DFT results

Compound	Space group	Case	Theory	Remark	Result	lab value
NaPtPb$_{2}$(170)	No. 63	-	r2SCAN meta-GGA	-	vacuum work function 3.40 eV	-
Rb$_{4}$AuI$_{3}$	No. 65	-	r2SCAN meta-GGA	-	volumetric mass density 3.918 g/cm³; avg. NN distance r$_{NN}$ 3.620 Å; cell length a 10.33 Å; lattice parameter b 14.61 Å; c lattice constant 5.164 Å; mean bond length between the I site and its 6 nearest neighbours 3.674 Å	-
RbLuCoO$_{3}$	No. 63	-	r2SCAN+U shifted to the HSE06 gap	-	refractive index extrapolated to infinite wavelength 1.84; high-frequency dielectric constant ε$_{∞}$ 3.38; optical constant n at 589 nm 1.88; birefringence in the long-wavelength limit 0.110; refractive-index anisotropy at 589 nm 0.125; Abbe number (ν$_{d}$) 30	-
Ba$_{2}$Sr$_{3}$CaMg$_{2}$Si$_{4}$O$_{16}$	No. 6	electron carriers	r2SCAN with spin–orbit coupling	-	(S²σ/τ)_max at T = 300 K 3.4 ×10¹⁰ W/(m K² s); (S²σ/τ)_max at T = 600 K 11 ×10¹⁰ W/(m K² s); (S²σ/τ)_max at T = 900 K 20 ×10¹⁰ W/(m K² s)	-
Pd$_4$NiIr	Amm2	under biaxial strain of +0.75% in the (001) plane	r2SCAN meta-GGA	-	density of states within about 0.2 eV of the Fermi energy 1.054 states/eV per atom; spin polarization around the Fermi energy -24.99 %; maximum site-projected spin moment 1.186 Bohr magnetons	-
Sr$_{2}$SnSiGe	No. 6	-	DFT (PBEsol)	-	lowest q = 0 optical phonon frequency ν$_{opt}$ (minus sign if imaginary) 74.25 cm^-1	-
ScAu$_{2}$In	No. 225	-	r2SCAN meta-GGA	-	phonon energy at 50% accumulation of the 77 K electrical resistivity 5.0 meV	-
Zr-Co glass (27 at.% Co, balance Zr)	-	-	r2SCAN meta-GGA	a learned potential made the glass	gravimetric density 7.021 g/cm³; mean number of nearest neighbours 12.393; average nearest-neighbor bond length 3.033 Å; formation energy relative to the pure elements -0.036 eV/atom	-
ZrGeO$_{4}$	No. 12	-	TM	-	electron effective mass 0.54 m₀	-
Li2In2GeS6	Cc	-	r2SCAN meta-GGA	signs depend on the cell's orientation	linear EO (Pockels) coefficient r$_{11}$ -1.60 pm/V; linear EO (Pockels) coefficient r$_{53}$ 1.28 pm/V; linear EO (Pockels) coefficient r$_{31}$ 0.92 pm/V; linear EO (Pockels) coefficient r$_{33}$ 0.73 pm/V; linear EO (Pockels) coefficient r$_{51}$ -0.71 pm/V; linear EO (Pockels) coefficient r$_{23}$ -0.69 pm/V	-
HfPtSn$_{2}$S$_{8}$	No. 12	-	DFT (PBEsol)	-	θ$_{D}$^el 260.4 K	-
Sc$_{6}$MoO$_{12}$	No. 148	molybdenum self-interstitial	r2SCAN with HSE06 band edges	further charges may be stable	no. of unpaired e⁻ (charge +6) 0.00; no. of unpaired e⁻ (charge +5) 1; no. of unpaired e⁻ (charge +4) 0.00; no. of unpaired e⁻ (charge +3) 1; no. of unpaired e⁻ (charge +2) 0.00	-
NiAs-type BeTe	No. 194	-	TASK	-	computed E$_{gap}$ 0.00 eV	BeTe (F-43m): band gap 2.8 eV (indirect)
Ba$_{2}$AgAs	No. 225	temp. 300 K	r2SCAN+rVV10	-	ω at 50% κ$_{ph}$ accumulation 44 cm^-1; ω at 90% κ$_{ph}$ accumulation 90 cm^-1	-
Ba$_{2}$CePaP$_{4}$	No. 10	-	r2SCAN+rVV10	-	net magnetization 0.11 μB per atom	-
Sr$_{6}$GaRu$_{2}$O$_{12}$	No. 12	temp. 300 K	r2SCAN meta-GGA	metallic, and in good metals electrons carry most of the heat; the lattice part leaves out scattering by electrons, so may be too high	lattice thermal conductivity κ$_{L}$ of an individual 100 nm crystallite along the a axis 2.7 W/m·K; phonon thermal conductivity in the b direction inside one 100 nm grain 2.9 W/m·K; lattice thermal conductivity κ$_{L}$ of an individual 100 nm crystallite along the c axis 2.6 W/m·K	-
Sc$_{6}$Bi$_{5}$Sb	No. 12	-	r2SCAN+rVV10	-	interband ε$_{2}$ at 3 eV 16; interband ε$_{2}$ at 5 eV 8.1	-
ZrCr$_{2}$	No. 141	-	r2SCAN meta-GGA	-	unscreened plasma frequency 2.69 eV; √⟨v_F²⟩ 2.48 ×10⁵ m/s; product of resistivity and mean free path 18.0 ×10⁻¹⁶ Ω m²; minimum unscreened plasma frequency 2.58 eV; largest intraband plasma frequency 2.91 eV; resistivity × MFP along the best axis 15.2 ×10⁻¹⁶ Ω m²	-
Ti$_{3}$PtP$_{2}$	No. 6	-	r2SCAN+rVV10	-	volumetric mass density 7.11 g/cm³; formation energy with respect to competing phases 69 meV/atom; E$_{coh}$ per atom 5.83 eV/atom; DOS at the Fermi level 0.58 per eV per atom	-
In$_{2}$Al$_{3}$BAs$_{6}$	No. 8	neutral aluminum vacancy (site 1 of 3), cell size N$_{atoms}$ = 36	HSE06 hybrid DFT	-	computed largest spacing between adjacent energy levels near the Fermi level 0.785 eV; computed HOMO-LUMO energy gap ΔE$_{HL}$ 0.000 eV	-
Hg2CdTe3	Cc	-	r2SCAN with spin–orbit coupling	The undoped crystal's own electrons and holes change the coefficient by 10 μV/K or more up to 10¹⁹ per cm³ at 300 K, up to 10¹⁹ at 600 K and up to 10²⁰ at 900 K, and the second set's often at heavier doping and lower temperature too. Those values, of which some even have their sign reversed, hang on the gap, and on giving electrons and holes the same relaxation time. r2SCAN can close a real gap. HSE06 gives these bands a gap of 0.18 eV	n$_{i}$ at 300 K 7.2e+17 cm^-3; n$_{i}$ at 600 K 2.8e+18 cm^-3; n$_{i}$ at 900 K 6.7e+18 cm^-3	-
ScTe(10-10) on α-W(110)	-	-	r2SCAN+rVV10	-	interface separation energy 1.46 J/m^2; minimum atom–atom distance between film and substrate 2.70 Å; contact potential difference -1.38 eV	-
wurtzite GaAs	-	-	r2SCAN meta-GGA	-	As NQCC (absolute value) 7.66 MHz; position of the highest-frequency peak in the arsenic NQR spectrum 3.83 MHz	-
Hf$_{2}$N$_{2}$S	No. 164	oxygen atom occupying a nitrogen lattice site	r2SCAN with HSE06 band edges	further charges may be stable	trap level E$_{t}$ − E$_{v}$ (+/0) 1.75 eV; donor ionization energy (+/0) 0.01 eV	-
Nb$_{3}$SeBr$_{7}$	No. 156	temp. 300 K	r2SCAN+rVV10	-	ω at 50% κ$_{ph}$ accumulation 37 cm^-1; ω at 90% κ$_{ph}$ accumulation 76 cm^-1	-
Mg$_{2}$NbN$_{3}$	No. 15	magnesium on the niobium site	r2SCAN with HSE06 band edges	-	no. of unpaired e⁻ (charge -2) 1; no. of unpaired e⁻ (charge -3) 0.00	-
Ag2HgGeS4	I-42m	Ge on Hg's site	r2SCAN with HSE06 band edges	further charges may be stable	ZPL energy for hole capture by the +1 charge state 0.66 eV; lattice relaxation energy for hole capture by the +1 charge state 0.51 eV; mean phonon energy of the q → q + 1 hole-capture transition with q = +1 24 meV; HR factor S, lower limit (h⁺ capture, charge state +1) 21.6; classical hole capture barrier from the configuration coordinate diagram (initial charge +1) 0.01 eV	-
Mn$_{3}$Bi$_{2}$S$_{2}$	No. 199	-	r2SCAN meta-GGA	-	volumetric mass density 6.87 g/cm³; formation energy with respect to competing phases 210 meV/atom; E$_{coh}$ per atom 3.32 eV/atom; DOS at the Fermi level 0.26 per eV per atom	-
Ta$_{3}$Fe$_{3}$BiSb$_{2}$	No. 156	-	r2SCAN meta-GGA	-	heat of formation -0.04 eV/atom	-
RhPd$_{4}$Pt$_{3}$	No. 25	-	r2SCAN meta-GGA	-	computed band gap with SOC 0.00 eV	-
MgMn5O8	I-4m2	-	r2SCAN+U	-	mean atomic volume 11.1 Å³/atom	-
Cu2InBS4	I-4	-	DFT (PBEsol)	-	lowest q = 0 optical phonon frequency ν$_{opt}$ (minus sign if imaginary) 75.90 cm^-1; average lattice thermal conductivity at 300 K 4.865 W/m·K; κ$_{ph}$(300 K) perpendicular to the c axis 4.867 W/m·K; c-axis phonon thermal conductivity κ$_{ph}$ at T = 300 K 4.863 W/m·K; mean κ$_{lat}$ of the monoisotopic crystal at T = 300 K 4.907 W/m·K	-